Simulation summary

compound & symmetry & theory & result \\
\hline
ordered W$_{0.0625}$Mo$_{0.9375}$ & Cmmm & r2SCAN meta-GGA & energy above the hull (EAH) 3 meV per atom; cohesive energy (E$_{coh}$) 5.77 eV/atom; N(E$_{F}$) 0.53 per eV per atom; band-structure Sommerfeld coefficient γ$_{band}$ 1.26 mJ/(mol K²); density ρ 10.76 g/cc; formation energy with SOC 0.004 eV/atom \\
TiNb2Ir4Al & R-3m & PBEsol+DMFT & Sommerfeld coefficient γ 15.984 mJ/(mol K²) \\
NZP-type TlZr$_{2}$(PO$_{4}$)$_{3}$ & - & r2SCAN meta-GGA & S$_{vib}$(50 K) 49 J/(mol K); S$_{vib}$(100 K) 121 J/(mol K); S$_{vib}$(200 K) 252 J/(mol K); S$_{vib}$(298 K) 360 J/(mol K); S$_{vib}$(600 K) 605 J/(mol K); S$_{vib}$(1000 K) 814 J/(mol K) \\
CaNb$_{2}$O$_{4}$ & Pbcm & harmonic phonons in HSE06 (as a correction to r2SCAN's) & vibrational entropy at 298 K (HSE06) 107.1 J/(mol K); heat capacity at 298 K in the harmonic approximation (HSE06) 128.8 J/(mol K); upper edge divided by lower edge of the lowest-frequency gap in the HSE06 phonon spectrum (set to 1 without a gap) 1.09; maximum HSE06 phonon frequency at Γ (no NAC) 727 cm-1; HSE06 most negative phonon frequency (0 if no imaginary modes) 0 cm-1; lowest HSE06 optical phonon frequency at Γ (negative if imaginary) 47 cm-1 \\
HfTi4Os & C2/m & r2SCAN meta-GGA & energy above the hull (EAH) 11 meV per atom; cohesive energy (E$_{coh}$) 5.83 eV/atom; N(E$_{F}$) 0.78 per eV per atom; band-structure Sommerfeld coefficient γ$_{band}$ 11.04 mJ/(mol K²); density ρ 9.06 g/cc; formation energy with SOC -0.291 eV/atom \\
Sr$_{4}$N$_{2}$HBr & R$\bar{3}$m & r2SCAN meta-GGA & S$_{vib}$(50 K) 25.6 J/(mol K); S$_{vib}$(100 K) 83.2 J/(mol K); S$_{vib}$(200 K) 175.2 J/(mol K); S$_{vib}$(298 K) 241.6 J/(mol K); S$_{vib}$(600 K) 371.2 J/(mol K); S$_{vib}$(1000 K) 470.4 J/(mol K) \\
LiBaSb & P6$_{3}$/mmc & r2SCAN+rVV10 & S$_{vib}$(50 K) 20.7 J/(mol K); S$_{vib}$(100 K) 50.1 J/(mol K); S$_{vib}$(200 K) 90.9 J/(mol K); S$_{vib}$(298 K) 118.2 J/(mol K); S$_{vib}$(600 K) 168.6 J/(mol K); S$_{vib}$(1000 K) 206.4 J/(mol K) \\
Ag$_{8}$AlSn$_{2}$ & P$\bar{1}$ & r2SCAN meta-GGA & energy above the hull (EAH) 68 meV per atom; cohesive energy (E$_{coh}$) 2.97 eV/atom; N(E$_{F}$) 0.26 per eV per atom; band-structure Sommerfeld coefficient γ$_{band}$ 6.8 mJ/(mol K²); density ρ 9.31 g/cc; formation energy with SOC 0.041 eV/atom \\